the magnesium zinc telluride MgZn3Te4 [P-43m, No. 215] was studied in PET-OMat-S (machine-learned potential), where its volume of the unit cell equals 246.3 Å³ and its number of formula units Z equals 1. Within r2SCAN meta-GGA, the zinc gallium aluminum oxide Zn2GaAl3O8 [R-3m, No. 166] is found to have a cell volume (hexagonal axes) of 404.9 Å³, a number of atoms in the cell of 42 and a volume per atom of 9.642 Å³. NbMo2 [Fmmm] was studied in DFT (PBE), where its cell volume V (Z = 4) equals 197.8 Å³ and its volume per atom equals 16.49 Å³. Pb3Mg3S2Se4 [P4mm, No. 99] was studied in DFT (PBE), where its unit cell volume (Z = 1) equals 301.6 Å³. Within r2SCAN+U, the thallium chromium fluoride Tl2CrF6 [P-3m1, No. 164] is found to have a unit cell volume (Z = 1) of 141.5 Å³. indium niobate [P21212, No. 18] was studied in HSE06 hybrid DFT, where its unit-cell volume equals 145.0 Å³ and its number of formula units Z equals 2. Within r2SCAN meta-GGA, the zirconium tantalum carbide Zr2Ta2C3 [C2/m, No. 12] is found to have a volume of the unit cell of 191.1 Å³, a number of atoms in the cell of 14 and a volume per atom of 13.65 Å³. Within r2SCAN meta-GGA, the bismuth scandium sulfide Bi3ScS6 [R-3, No. 148] is found to have a unit cell volume (hexagonal axes) of 1589 Å³ and a number of atoms in the cell of 60. the Sr-Pd-In compound SrPd4In [F-43m, No. 216] was studied in PET-OMat-S (machine-learned potential), where its unit cell volume (Z = 4) equals 464.8 Å³ and its volume per atom equals 19.37 Å³. the strontium aluminum titanium oxide SrAl2TiO6 [P4/mmm, No. 123] was studied in rigid-ion Morse (force field), where its cell volume (Z = 1) equals 103.5 Å³. Within r2SCAN meta-GGA, La4RuRh2 [C2/m] is found to have a unit cell volume (Z = 2) of 359.2 Å³ and a volume per atom of 25.66 Å³. MgZnSi2Sb4 [I-4, No. 82] was studied in DFT (PBEsol), where its unit cell volume equals 455.6 Å³ and its number of formula units Z equals 2. Within r2SCAN+rVV10, the scandium bismuth telluride Sc3Bi2Te [C2/m, No. 12] is found to have a volume of the conventional unit cell (Z = 4) of 631.4 Å³ and a volume per atom of 26.31 Å³. Within r2SCAN+rVV10, the copper cobalt palladium telluride CuCo4Pd2Te12 [C2/m, No. 12] is found to have a unit-cell volume of 848.2 Å³ and a number of atoms in the cell of 38. the silver copper oxide AgCuO2 [Pmmm, No. 47] was studied in DFT (PBEsol), where its cell volume (4 atoms) equals 50.12 Å³ and its volume per atom equals 12.53 Å³. Ag2CdGeS3Se [Cm, No. 8] was studied in HSE06 hybrid DFT, where its cell volume (Z = 2) equals 384.7 Å³.